Within r²SCAN+U, Ag<sub>2</sub>NiF<sub>4</sub> in Pbam is found to have a bulk modulus K of 74 GPa.

Within DD-RSH-CAM with spin-orbit coupling, Hf3SnO8 in P2 is found to have a computed smallest vertical gap relative to the band gap E<sub>g</sub>, both from DD-RSH-CAM of 0.12 eV.

C<sub>10</sub>H<sub>10</sub>Cl<sub>2</sub>HgN<sub>6</sub>O<sub>2</sub> in P-1 was studied in r²SCAN+rVV10, where its enthalpy of formation equals -0.24 eV/atom.

Within r²SCAN+U+rVV10, Co<sub>2</sub>MnO<sub>6</sub> in Cmce is found to have a manganese site moment of 2.64 μ_B.